Simulation summary

WFeIrRh [I4̄m2, no. 119] by r2SCAN → volume of the unit cell 111.4 Å³, number of formula units Z 2, volume per atom 13.92 Å³
B20 PtAl [P213] by r2SCAN → unit cell volume (8 atoms) 116.2 Å³, volume per atom 14.53 Å³